First-principles data

Compound  Symmetry  Functional  Shear modulus G [GPa]  Elastic modulus [GPa]  Poisson's ratio  ρ [g/cc]  Hydrostatic bulk modulus [GPa]  AU
SrRhGeSi2  I4mm  r²SCAN  43.7  114  0.31  5.66  98.6  0.16